1. alpha-CO: LDA volume of the unit cell 135.8 Å³, number of formula units Z 4
2. intermetallic Zr$_2$Zn$_3$ [Cmcm, No. 63]: r2SCAN volume of the unit cell (20 atoms) 355.6 Å³
3. BrIN$_2$Zr$_2$ [Pmm2, No. 25]: rev-vdW-DF2 volume of the unit cell (6 atoms) 137.7 Å³
4. intermetallic Sr$_2$AgGa [Amm2, No. 38]: r2SCAN+D3(BJ) volume of the unit cell 245.7 Å³, number of formula units Z 2